- Ca5Al2Bi (I4/mcm, #140): r²SCAN 11 component of the elastic stiffness tensor in Voigt notation 59.6 GPa, 12 component of the elastic stiffness tensor in Voigt notation 17.8 GPa, 13 component of the elastic stiffness tensor in Voigt notation 23.5 GPa, 33 component of the elastic stiffness tensor in Voigt notation 37.1 GPa, 44 component of the elastic stiffness tensor in Voigt notation 24.3 GPa, 66 component of the elastic stiffness tensor in Voigt notation 27.8 GPa
- Pd2Pt5Zn (I4/mmm, #139): r²SCAN 11 component of the elastic stiffness tensor in Voigt notation 297 GPa, 12 component of the elastic stiffness tensor in Voigt notation 212 GPa, 13 component of the elastic stiffness tensor in Voigt notation 190 GPa, 33 component of the elastic stiffness tensor in Voigt notation 302 GPa, 44 component of the elastic stiffness tensor in Voigt notation 86.7 GPa, 66 component of the elastic stiffness tensor in Voigt notation 107 GPa
- LaSb3Te6 (P21/m, #11): r2SCAN+rVV10 44 component of the elastic stiffness tensor in Voigt notation 8.6 GPa, 55 component of the elastic stiffness tensor in Voigt notation 7.5 GPa, 66 component of the elastic stiffness tensor in Voigt notation 22.1 GPa, 15 component of the elastic stiffness tensor in Voigt notation 1.8 GPa, 25 component of the elastic stiffness tensor in Voigt notation 3.4 GPa, 35 component of the elastic stiffness tensor in Voigt notation -1.6 GPa
- RhPdP (Pnma, #62): r²SCAN 11 component of the elastic stiffness tensor in Voigt notation 208 GPa, 12 component of the elastic stiffness tensor in Voigt notation 138 GPa, 13 component of the elastic stiffness tensor in Voigt notation 182 GPa, 22 component of the elastic stiffness tensor in Voigt notation 239 GPa, 23 component of the elastic stiffness tensor in Voigt notation 177 GPa, 33 component of the elastic stiffness tensor in Voigt notation 352 GPa
- Ga2VBr8 (C2/m, #12): r2SCAN+U+rVV10 46 component of the elastic stiffness tensor in Voigt notation -1.7 GPa
- thortveitite-type Cd2As2O7 (C2/m): r²SCAN 46 component of the elastic stiffness tensor in Voigt notation 4.0 GPa
- SrCaNi (P21/m, #11): r2SCAN+rVV10 46 component of the elastic stiffness tensor in Voigt notation 0.1 GPa
- CaTi3O(PO4)3 (P21/m, #11): r2SCAN+U 44 component of the elastic stiffness tensor in Voigt notation 35.5 GPa, 55 component of the elastic stiffness tensor in Voigt notation 33.4 GPa, 66 component of the elastic stiffness tensor in Voigt notation 23.3 GPa, 15 component of the elastic stiffness tensor in Voigt notation 2.8 GPa, 25 component of the elastic stiffness tensor in Voigt notation -7.0 GPa, 35 component of the elastic stiffness tensor in Voigt notation 14.8 GPa
- YPdSi (Pmmn, #59): r²SCAN 11 component of the elastic stiffness tensor in Voigt notation 221 GPa, 12 component of the elastic stiffness tensor in Voigt notation 60.2 GPa, 13 component of the elastic stiffness tensor in Voigt notation 104 GPa, 22 component of the elastic stiffness tensor in Voigt notation 176 GPa, 23 component of the elastic stiffness tensor in Voigt notation 76.6 GPa, 33 component of the elastic stiffness tensor in Voigt notation 197 GPa
- DyNiSn (Pnma, #62): r²SCAN 11 component of the elastic stiffness tensor in Voigt notation 157 GPa, 12 component of the elastic stiffness tensor in Voigt notation 47.1 GPa, 13 component of the elastic stiffness tensor in Voigt notation 66.2 GPa, 22 component of the elastic stiffness tensor in Voigt notation 159 GPa, 23 component of the elastic stiffness tensor in Voigt notation 98.9 GPa, 33 component of the elastic stiffness tensor in Voigt notation 153 GPa
- Cu2CdSnTe3S (Cm, #8): r2SCAN+rVV10 44 component of the elastic stiffness tensor in Voigt notation 29.3 GPa, 55 component of the elastic stiffness tensor in Voigt notation 28.0 GPa, 66 component of the elastic stiffness tensor in Voigt notation 13.0 GPa, 15 component of the elastic stiffness tensor in Voigt notation -1.1 GPa, 25 component of the elastic stiffness tensor in Voigt notation 0.6 GPa, 35 component of the elastic stiffness tensor in Voigt notation -0.5 GPa
- ThCr4Al8 (I4/mmm, #139): r²SCAN 11 component of the elastic stiffness tensor in Voigt notation 238 GPa, 12 component of the elastic stiffness tensor in Voigt notation 31.2 GPa, 13 component of the elastic stiffness tensor in Voigt notation 41.3 GPa, 33 component of the elastic stiffness tensor in Voigt notation 187 GPa, 44 component of the elastic stiffness tensor in Voigt notation 84.5 GPa, 66 component of the elastic stiffness tensor in Voigt notation 74.0 GPa
- Ca5MgS6 (C2/m, #12): r²SCAN 46 component of the elastic stiffness tensor in Voigt notation 6.7 GPa
- Ca5Ti2N6 (P-1, #2): r²SCAN 24 component of the elastic stiffness tensor in Voigt notation 1.2 GPa, 25 component of the elastic stiffness tensor in Voigt notation 12.5 GPa, 26 component of the elastic stiffness tensor in Voigt notation -22.8 GPa, 34 component of the elastic stiffness tensor in Voigt notation -14.5 GPa, 35 component of the elastic stiffness tensor in Voigt notation -5.8 GPa, 36 component of the elastic stiffness tensor in Voigt notation -3.3 GPa
- C6H12MnO14P2 (P-1, #2): r2SCAN+U+rVV10 24 component of the elastic stiffness tensor in Voigt notation -3.7 GPa, 25 component of the elastic stiffness tensor in Voigt notation 1.0 GPa, 26 component of the elastic stiffness tensor in Voigt notation 2.8 GPa, 34 component of the elastic stiffness tensor in Voigt notation -0.4 GPa, 35 component of the elastic stiffness tensor in Voigt notation -13.6 GPa, 36 component of the elastic stiffness tensor in Voigt notation -3.2 GPa
- ZrTiPdCu (P4mm, #99): r²SCAN 11 component of the elastic stiffness tensor in Voigt notation 193 GPa, 12 component of the elastic stiffness tensor in Voigt notation 112 GPa, 13 component of the elastic stiffness tensor in Voigt notation 115 GPa, 33 component of the elastic stiffness tensor in Voigt notation 193 GPa, 44 component of the elastic stiffness tensor in Voigt notation 81.9 GPa, 66 component of the elastic stiffness tensor in Voigt notation 71.2 GPa